| Crystal | Space group | Case | lab value | Method | Result |
|---|---|---|---|---|---|
| Si3S7 | P1 | - | - | r²SCAN+rVV10 | mass density 2.17 g/cc; energy relative to competing phases 8 meV per atom; cohesive energy 4.27 eV atom⁻¹ |
| HgCdP₄ | C2 | - | - | r²SCAN+rVV10 | mass density 5.46 g/cc; cohesive energy 2.78 eV atom⁻¹ |
| Sn2C5Si | Pmm2 | - | - | r2SCAN | mass density 5.179 g/cc; mean nearest-neighbor separation 1.765 Å; a-axis length 2.630 Å; unit-cell parameter b 3.136 Å; length of lattice vector c 12.66 Å; average distance from the C site to its 4 nearest neighbors 1.879 Å |
| TiMo₂Ga | Fm3̄m | - | - | r2SCAN | mass density 8.35 g/cc; cohesive energy 4.62 eV atom⁻¹; Fermi-level density of states 1.164 per eV per atom |
| Sr₃FeSb₂O₉ | C2/m | - | - | r²SCAN+U | mass density 6.01 g/cc |
| LaPtNbO₆ | P2₁/m | - | - | r2SCAN | mass density 7.13 g/cc; energy relative to competing phases 79 meV per atom; cohesive energy 6.09 eV atom⁻¹ |
| AgH₄MoNO₄ | I4̄ | - | - | HSE06+D3 | mass density 3.165 g/cc; mean nearest-neighbor separation 1.492 Å; length of lattice vector c 5.978 Å; first-shell ⟨d⟩ at the O site 1.764 Å |
| BaSn₂ | P3̄m1 | - | - | HSE06+D3 | mass density 6.18 g/cc; energy relative to competing phases -26 meV per atom |
| Y₆AuBi₂ | P6̄2m | - | - | r²SCAN+rVV10 | mass density 7.41 g/cc |
| Ni₂CuIn | P4/mmm | - | - | r2SCAN | mass density 9.513 g/cc; mean nearest-neighbor separation 2.603 Å; a-axis length 3.821 Å; length of lattice vector c 3.536 Å; minimum nearest-neighbour distance for Ni 2.603 Å |
| Pd₃₀In₂Bi₈O | P4/mmm | treated as non-magnetic | - | r2SCAN | mass density 12.29 g/cc; cohesive energy 3.90 eV atom⁻¹; Fermi-level density of states 0.386 per eV per atom |
| Mn₃Fe₃Co₂Pd₂ | P4mm | - | - | PBEsol | mass density 9.112 g/cc; mean nearest-neighbor separation 2.465 Å; a-axis length 2.799 Å; length of lattice vector c 15.43 Å; average distance from the Pd site to its 12 nearest neighbors 2.693 Å |
| B1 YN | - | - | density 5.887 g/cm³ (X-ray), cohesive energy 1197 kJ/mol (heats of formation) | r2SCAN | mass density 5.83 g/cc; energy relative to competing phases -334 meV per atom; cohesive energy 6.41 eV atom⁻¹ |
| Sc₈Hf₃TaN₁₂ | C2/m | - | - | r2SCAN | mass density 7.62 g/cc; energy relative to competing phases 26 meV per atom; cohesive energy 6.96 eV atom⁻¹; Fermi-level density of states 0.22 per eV per atom |
| Ta2Nb4Mo3W3 | I4/mmm | - | - | r2SCAN | mass density 13.01 g/cc; mean nearest-neighbor separation 2.789 Å; a-axis length 4.553 Å; length of lattice vector c 19.36 Å; average distance from Mo to its 8 nearest neighbors 2.790 Å; average distance from W to its 8 nearest neighbors 2.790 Å |
| Fe₃CrV₄O₁₆ | P2/m | - | - | r²SCAN+U | mass density 3.97 g/cc; energy relative to competing phases 4 meV per atom |